Computed values

trigonal VSiGe (P3212) was studied in PET-MAD-S 1.6 (machine-learned potential), where its cell volume equals 120.0 Å³, its number of formula units Z equals 3 and its volume per atom equals 13.33 Å³.
Within r²SCAN, MoTi3Nb2N6 (P4/mmm) is found to have a cell volume of 120.9 Å³ and a number of atoms in the cell of 12.